DFT results

formula & symmetry & method & result \\
\hline
Rb2LiRuBr6 & C2/m & r²SCAN+rVV10 & density of states effective mass for electrons 9.2 mₑ; effective density of states in the conduction band at 300 K 7e+20 cm^-3; energy offset of the next same-spin conduction band 0.96 eV; hole effective mass 4.9 mₑ; valence-band density-of-states effective mass 5.6 mₑ; effective density of states for holes at T = 300 K 3.4e+20 cm^-3 \\
CeCsF$_6$Na & No. 163 & DFT (r2SCAN) & Ce–F nearest-neighbor distance 2.17 Å; Na–F nearest-neighbor distance 2.31 Å; Cs–F nearest-neighbor distance 3.03 Å \\